Computed values

Compound & Space group & System & Functional & Result \\
\hline
CaZn11 & I41/amd & (210) surface & DFT-r2SCAN & work function 4.06 eV \\
orthorhombic OsLi$_{3}$Br$_{8}$ & #21 & - & r2SCAN+rVV10 & energy above hull 46 meV/atom; cohesive energy 3.04 eV/atom; density 4.60 g/cm³; formation energy with spin-orbit coupling -0.929 eV/atom \\